Task: estimate the r²SCAN+D3 result for amorphous GaGeSiTe (atomic ratio Ga:Ge:Si:Te = 5:31:16:48) (remark: a learned potential made the glass).
Answer: formation energy per atom 0.040 eV atom⁻¹

Task: estimate the DFT-r2SCAN result for amorphous Si59Y34Al7 oxide (remark: a learned potential made the glass).
Answer: formation energy per atom -3.230 eV atom⁻¹

Q: What does DFT-r2SCAN give for amorphous Al–Si–O–N (26 at.% Al, 14 at.% Si, 45.5 at.% O and 14.4 at.% N) (remark: a learned potential made the glass)?
A: The formation energy per atom is -2.532 eV atom⁻¹.

Q: What does DFT-r2SCAN give for amorphous Si–Al–Ta–O (21.2 at.% Si, 7.1 at.% Al, 5.4 at.% Ta and 66.4 at.% O) (remark: a learned potential made the glass)?
A: The formation energy per atom is -2.934 eV atom⁻¹.

Q: What does r²SCAN+D3 give for amorphous SbTeSe (atomic ratio Sb:Te:Se = 18:48.4:33.6) (remark: a learned potential made the glass)?
A: The formation energy per atom is -0.006 eV atom⁻¹.

Q: What does DFT-r2SCAN give for amorphous La–Si–Al–O (18.9 at.% La, 11.3 at.% Si, 7.5 at.% Al and 62.3 at.% O) (remark: a learned potential made the glass)?
A: The formation energy per atom is -3.394 eV atom⁻¹.

Task: estimate the r²SCAN+D3 result for amorphous GeSiTeSe (atomic ratio Ge:Si:Te:Se = 21:9:24.5:45.5) (remark: a learned potential made the glass).
Answer: formation energy per atom -0.149 eV atom⁻¹

Task: estimate the r²SCAN+D3 result for amorphous As17Sb13Se55.3Te14.7 (remark: a learned potential made the glass; the network and its density may be an artifact of the potential).
Answer: formation energy per atom -0.041 eV atom⁻¹